Computed values

With r2SCAN, we obtain for an α-quartz germanium oxide(01$\bar{1}$1) slab (outermost layer O, subsurface GeO) a filled surface states above valence top of 2.22 eV and a tensile surface stress averaged over directions of 1.2 N/m.